First-principles data

| Crystal | Symmetry | Theory | SOC-induced valence-band spin splitting [meV] | Valence-band spin-splitting strength α_v [eV Å] | Spin splitting of the conduction band [meV] | Spin-splitting coefficient α_CB [eV Å] |
|---|---|---|---|---|---|---|
| Na3La2YSe6 | C2/m | r2SCAN+SOC | 0.00 | 0.00 | 0.00 | 0.00 |